Compound & Space group & Method & Remark & Result \\
\hline
Co4RhPd & F-43m & DFT (r2SCAN) & - & net magnetic moment 9.07 μB per formula unit \\
CdTiO3 & P-31c & DFT (r2SCAN) & - & magnetic moment 0.00 μB/formula unit \\
Rb$_3$NpGe$_2$O$_8$ & C2/m & DFT (r2SCAN) & - & total spin moment per formula unit 2.00 μB \\
2H-niobium disulfide & P6$_3$/mmc & r2SCAN+D4 & the magnetic order is undecided & net magnetic moment 0.79 μB/formula unit \\
Tl$_2$CuPS$_4$ & C2 & DFT (r2SCAN) & - & net moment per formula unit 0.00 μB \\
MnFeB$_2$ & Amm2 & DFT-PBEsol & - & total spin moment 3.01 μB per formula unit \\
LiBF$_3$(BF$_4$) & P3 & DFT (r2SCAN) & - & net moment per formula unit 0.00 μB \\
Ge4As3P5 & Cm & r2SCAN+rVV10 & - & total magnetic moment 0.00 μB per formula unit \\
CrP$_2$N$_5$ & Imm2 & r2SCAN+rVV10 & - & total spin moment 0.00 μB per formula unit \\
BaSrO2 & P4/mmm & r2SCANh & - & magnetic moment 0.00 μB per formula unit \\
barium ferrate & Pnma & DFT (r2SCAN) & - & magnetic moment per formula unit 0.00 μB \\
LiScCuAl & F$\bar{4}$3m & DFT (r2SCAN) & - & magnetic moment 0.00 μB/formula unit \\
RbGd$_2$Ag$_3$Te$_5$ & Cmcm & PBE+U & - & magnetic moment 0.00 μB per formula unit \\
Hf$_5$IrAl$_2$ & I4/mcm & DFT (r2SCAN) & the magnetic order is undecided & magnetic moment per formula unit 1.06 μB \\
CrNbO4 & Cmmm & r2SCAN+U & - & magnetic moment 0.00 μB per formula unit \\
Hf2NiRu & Fm-3m & DFT (r2SCAN) & - & total magnetic moment 0.00 μB per formula unit \\
CaRhZn$_2$ & Pnma & DFT (r2SCAN) & - & net moment 0.00 μB/formula unit \\
CdMnI$_4$ & C2/m & r2SCAN+U+rVV10 & - & total magnetic moment per formula unit 0.00 μB \\
δ-aluminum hydroxide & - & DFT (r2SCAN) & - & net magnetic moment 0.00 μB/formula unit \\
Sr$_2$NiIrO$_5$ & P4/mmm & DFT (r2SCAN) & - & net magnetic moment 3.00 μB per formula unit \\
rock salt chromium nitride & Fm$\bar{3}$m & r2SCAN+rVV10 & not the ground state & magnetic moment per formula unit 2.93 μB \\
GeSiSe4 & P-1 & r2SCAN+rVV10 & - & net magnetisation 0.00 μB per formula unit \\
BiF$_6$NaRb$_2$ & Fm-3m, #225 & DFT (r2SCAN) & - & magnetic moment 0.00 μB/formula unit \\
MnIrGa$_2$ & P4/mmm & DFT-PBEsol & another spin order may be lower & magnetic moment per formula unit 2.28 μB \\
Ba$_2$MnRuO$_6$ & C2/m & DFT (r2SCAN) & - & magnetic moment 0.00 μB/formula unit \\
Lu$_3$CuO$_5$ & R$\bar{3}$ & DFT (r2SCAN) & - & net moment per formula unit 0.00 μB \\
FeAlGe & I4mm & DFT (LDA) & other calculations of this phase find no net moment & M$_{tot}$ per f.u. 0.98 Bohr magnetons \\
LaGa2 & P6/mmm & DFT (r2SCAN) & - & magnetic moment 0.00 μB/formula unit \\
Li$_2$Sc$_4$HfV$_2$N$_8$ & Pc & DFT (r2SCAN) & - & total spin moment per formula unit 1.44 μB \\
Tc3N2 & R-3m & DFT (r2SCAN) & - & net moment per formula unit 0.00 μB \\
Sc$_6$IrCo$_5$ & Cmmm & BEEF-vdW & other calculations of this phase find no net moment & net moment 1.03 μB/formula unit \\
La$_2$NiIr$_4$As$_3$ & P$\bar{4}$m2 & DFT (r2SCAN) & - & total spin moment 0.00 μB/formula unit \\